{"formula": "C (Fd-3m, diamond, from elastic constants)", "source": "experimental", "bulk modulus [GPa]": 442}